With r2SCAN, we obtain for Mn2Al3 in P-1 an elastic constant (C24) of -1.3 GPa, an elastic constant (C25) of -2.7 GPa, an elastic constant (C26) of -4.1 GPa, an elastic constant (C34) of 3.3 GPa, an elastic constant (C35) of 0.9 GPa and an elastic constant (C36) of 21.7 GPa. Calculations on NiPt in P1 with r2SCAN yield an elastic constant (C45) of -17.8 GPa, an elastic constant (C46) of -15.7 GPa and an elastic constant (C56) of 2.4 GPa. Calculations on LaRhSb in Pnma with r2SCAN yield an elastic constant (C11) of 134 GPa, an elastic constant (C12) of 63.5 GPa, an elastic constant (C13) of 68.4 GPa, an elastic constant (C22) of 158 GPa, an elastic constant (C23) of 99.7 GPa and an elastic constant (C33) of 139 GPa. Calculations on Zr2Cu2Au in P4/mbm with r2SCAN yield an elastic constant (C11) of 237 GPa, an elastic constant (C12) of 85.9 GPa, an elastic constant (C13) of 120 GPa, an elastic constant (C33) of 185 GPa, an elastic constant (C44) of 69.1 GPa and an elastic constant (C66) of 66.0 GPa. With r2SCAN, we obtain for Hf3Co2Pd in P4/mmm an elastic constant (C11) of 224 GPa, an elastic constant (C12) of 97.4 GPa, an elastic constant (C13) of 124 GPa, an elastic constant (C33) of 238 GPa, an elastic constant (C44) of 66.5 GPa and an elastic constant (C66) of 64.1 GPa. Calculations on Ba3Cu2O4Cl2 in Pmma with r2SCAN yield an elastic constant (C44) of 23.3 GPa, an elastic constant (C55) of 15.8 GPa and an elastic constant (C66) of 31.0 GPa. With r²SCAN+rVV10 and r²SCAN, we obtain for Sr2MgAsP in Cmc21 an elastic constant (C11) of 102 GPa, an elastic constant (C12) of 27.9 GPa, an elastic constant (C13) of 28.9 GPa, an elastic constant (C22) of 78.1 GPa, an elastic constant (C23) of 30.9 GPa and an elastic constant (C33) of 69.9 GPa. With r2SCAN, we obtain for Ag8Zn2Al in C2/m an elastic constant (C11) of 155 GPa, an elastic constant (C12) of 99.0 GPa, an elastic constant (C13) of 61.1 GPa, an elastic constant (C22) of 127 GPa, an elastic constant (C23) of 95.5 GPa and an elastic constant (C33) of 164 GPa. With r2SCAN, we obtain for ZnGa2Se2S2 in C2 an elastic constant (C44) of 41.6 GPa, an elastic constant (C55) of 18.7 GPa, an elastic constant (C66) of 40.1 GPa, an elastic constant (C15) of -1.4 GPa, an elastic constant (C25) of -0.2 GPa and an elastic constant (C35) of 0.5 GPa. With r2SCAN, we obtain for MoPd9Au2 in P4/mmm an elastic constant (C11) of 232 GPa, an elastic constant (C12) of 175 GPa, an elastic constant (C13) of 159 GPa, an elastic constant (C33) of 224 GPa, an elastic constant (C44) of 75.7 GPa and an elastic constant (C66) of 92.4 GPa. Calculations on ReTe2 in P-1 with r²SCAN+rVV10 yield an elastic constant (C45) of 0.1 GPa, an elastic constant (C46) of 0.0 GPa and an elastic constant (C56) of 1.7 GPa. With r2SCAN, we obtain for CaNb2O4 in Pbcm an elastic constant (C11) of 383 GPa, an elastic constant (C12) of 59.1 GPa, an elastic constant (C13) of 119 GPa, an elastic constant (C22) of 299 GPa, an elastic constant (C23) of 53.6 GPa and an elastic constant (C33) of 380 GPa.